Computed values

At the DFT-r2SCAN level, orthorhombic Y2SrS4 in Pnma shows a unit-cell volume (28 atoms) of 689.6 Å³ and a volume per atom of 24.63 Å³.